First-principles data

La2PtSe in No. 166 | PBEsol | elastic stiffness constant C13: 55.03 GPa | elastic stiffness constant C33: 121.9 GPa | elastic stiffness constant C44: 25.41 GPa | polycrystalline Poisson's ratio ν (Hill average): 0.330 | longitudinal acoustic velocity (polycrystalline average): 3.592 km/s | transverse elastic wave velocity in the polycrystal: 1.809 km/s
TiZn2Ge in No. 123 | PBEsol | elastic stiffness constant C13: 74.36 GPa | elastic stiffness constant C33: 180.2 GPa | elastic stiffness constant C44: 71.81 GPa | orientationally averaged unscreened plasma frequency: 5.261 eV | unscreened plasma energy in the basal plane: 5.465 eV | Drude plasma energy ħω_p along the c axis: 4.827 eV
CdBe3STe3 in No. 160 | PBEsol | elastic stiffness constant C13: 38.25 GPa | elastic stiffness constant C33: 113.8 GPa | elastic stiffness constant C44: 27.79 GPa | polycrystalline Poisson's ratio ν (Hill average): 0.281 | longitudinal acoustic velocity (polycrystalline average): 4.442 km/s | transverse elastic wave velocity in the polycrystal: 2.451 km/s
Ba2CuSi in No. 160 | PBEsol | elastic stiffness constant C13: 6.28 GPa | elastic stiffness constant C33: 30.06 GPa | elastic stiffness constant C44: 1.19 GPa | orientationally averaged unscreened plasma frequency: 2.700 eV | unscreened plasma energy in the basal plane: 2.870 eV | Drude plasma energy ħω_p along the c axis: 2.324 eV
CaCoAgSi2 in No. 119 | HSE06 | elastic stiffness constant C13: 58.97 GPa | elastic stiffness constant C33: 159.6 GPa | elastic stiffness constant C44: 54.27 GPa | largest atomic spin magnetic moment: 1.986 μ_B | polycrystalline Poisson's ratio ν (Hill average): 0.243 | longitudinal acoustic velocity (polycrystalline average): 5.586 km/s
TiTaNb in No. 156 | PBEsol | elastic stiffness constant C13: 120.7 GPa | elastic stiffness constant C33: 266.9 GPa | elastic stiffness constant C44: 48.92 GPa | orientationally averaged unscreened plasma frequency: 5.311 eV | unscreened plasma energy in the basal plane: 4.769 eV | Drude plasma energy ħω_p along the c axis: 6.256 eV
Ba5Bi2OS in No. 123 | r2SCAN | elastic stiffness constant C13: 20.05 GPa | elastic stiffness constant C33: 68.85 GPa | elastic stiffness constant C44: 18.67 GPa | polycrystalline Poisson's ratio ν (Hill average): 0.250 | longitudinal acoustic velocity (polycrystalline average): 3.369 km/s | transverse elastic wave velocity in the polycrystal: 1.946 km/s
Sr2NiAl in No. 160 | PBEsol | elastic stiffness constant C13: 12.53 GPa | elastic stiffness constant C33: 28.86 GPa | elastic stiffness constant C44: 5.12 GPa | polycrystalline Poisson's ratio ν (Hill average): 0.391 | longitudinal acoustic velocity (polycrystalline average): 3.008 km/s | transverse elastic wave velocity in the polycrystal: 1.274 km/s
Fe4Ir2GaSn in No. 115 | PBEsol | elastic stiffness constant C13: 202.7 GPa | elastic stiffness constant C33: 213.3 GPa | elastic stiffness constant C44: 113.3 GPa | largest atomic spin magnetic moment: 2.872 μ_B | polycrystalline Poisson's ratio ν (Hill average): 0.381 | longitudinal acoustic velocity (polycrystalline average): 4.774 km/s
Ta2FeCu in No. 123, same cell size and shape as Hf2FeCu | r2SCAN | elastic stiffness constant C13: 121.3 GPa | elastic stiffness constant C33: 145.4 GPa | elastic stiffness constant C44: 47.80 GPa | largest atomic spin magnetic moment: 1.890 μ_B | polycrystalline Poisson's ratio ν (Hill average): 0.382 | longitudinal acoustic velocity (polycrystalline average): 3.804 km/s
Y2PtTe in No. 166 | PBEsol | elastic stiffness constant C13: 58.25 GPa | elastic stiffness constant C33: 117.5 GPa | elastic stiffness constant C44: 38.04 GPa | orientationally averaged unscreened plasma frequency: 3.159 eV | unscreened plasma energy in the basal plane: 2.921 eV | Drude plasma energy ħω_p along the c axis: 3.589 eV
HfNbCN in No. 123 | PBEsol | elastic stiffness constant C13: 118.5 GPa | elastic stiffness constant C33: 607.6 GPa | elastic stiffness constant C44: 150.2 GPa | polycrystalline Poisson's ratio ν (Hill average): 0.236 | longitudinal acoustic velocity (polycrystalline average): 7.120 km/s | transverse elastic wave velocity in the polycrystal: 4.183 km/s
VAu2 in No. 191 | r2SCAN (remark: not the ground state; doubtful) | elastic stiffness constant C13: 72.81 GPa | elastic stiffness constant C33: 428.9 GPa | elastic stiffness constant C44: 22.40 GPa | polycrystalline Poisson's ratio ν (Hill average): 0.386 | longitudinal acoustic velocity (polycrystalline average): 4.035 km/s | transverse elastic wave velocity in the polycrystal: 1.742 km/s
YNiAuZn in R3m | PBEsol | elastic stiffness constant C13: 72.84 GPa | elastic stiffness constant C33: 113.4 GPa | elastic stiffness constant C44: 35.92 GPa | polycrystalline Poisson's ratio ν (Hill average): 0.341 | longitudinal acoustic velocity (polycrystalline average): 3.925 km/s | transverse elastic wave velocity in the polycrystal: 1.928 km/s
Rb3BrI2 in No. 164 | BLYP | elastic stiffness constant C13: 8.71 GPa | elastic stiffness constant C33: 16.07 GPa | elastic stiffness constant C44: 8.14 GPa | polycrystalline Poisson's ratio ν (Hill average): 0.284 | longitudinal acoustic velocity (polycrystalline average): 2.430 km/s | transverse elastic wave velocity in the polycrystal: 1.334 km/s